Simulation summary

crystal & symmetry & system & theory & result \\
\hline
RbNaFe$_{2}$I$_{8}$ & P$\bar{3}$, #147 & - & r2SCAN+U+rVV10 & sizes of spin moments (with spin-orbit coupling, Fe) 3.81 μB \\
Sc$_{2}$NiAs & - & film with its surfaces parallel to the (010) planes, ≈9-Å-thick layer with the outermost Ni substituted by Pd, indices in the ordered crystal's lattice basis & r2SCAN & net magnetic moment 0.06 μB per atom \\
ScRu$_{3}$C & Pm$\bar{3}$m, #221 & - & r2SCAN & mean Bader charge (Sc) 1.62 e; mean Bader charge (Ru) -0.19 e; mean Bader charge (C) -1.05 e \\
ScCuSi & P-62m & - & r2SCAN with the coupling to phonons & Sommerfeld coefficient γ in r2SCAN, with any correction for spin-orbit coupling 1.30 mJ/(mol K²) \\
Ca$_{3}$NiMnO$_{6}$(11$\bar{2}$0) slab & R$\bar{3}$c, #167 & terminated by 2 Ca over 2 O & r2SCAN+U & outer atoms move out from slab middle (Ca) -0.21 Å \\
Au$_{6}$Ga$_{2}$Al & C2/m, #12 & - & r2SCAN & states at Fermi level with spin-orbit coupling 0.32 per eV per atom \\
Sr$_{2}$GaNbO$_{6}$ & Fm$\bar{3}$m, #225 & - & r2SCAN shifted to the HSE06 gap & onset of direct absorption at 10 per μm 5.52 eV; direct absorption at 589 nm 0.00 per μm; efficiency of an ideal solar cell 0.5 μm thick by direct absorption 0.0 % \\
LiSr$_{2}$AgO$_{4}$ & P4/mmm, #123 & - & PET-OMat-S+D3(BJ) (machine-learned potential) & shear modulus (Hill average) 47.02 GPa; Young's modulus (Hill average) 120.6 GPa; elastic constant C11 227.4 GPa; elastic constant C12 56.50 GPa; elastic constant C13 29.89 GPa; elastic constant C33 160.0 GPa \\
NbCoPd & Cmcm, #63 & - & r2SCAN & reflectance (450 nm) 56 %; reflectance (550 nm) 57 %; reflectance (633 nm) 56 %; reflectance (650 nm) 57 % \\
Cs4Re2O9 & P4/n & - & r2SCAN0 & computed least direct gap 4.28 eV; density 4.13 g/cm³; energy above competing phases 45 meV/atom \\
GdIBr & Pm & - & r2SCAN+rVV10 & sizes of spin moments (with spin-orbit coupling, Gd) 7.36 μB \\
Bi2Sn2S5 & P-3m1 & - & r2SCAN+rVV10 & bulk modulus 41 GPa \\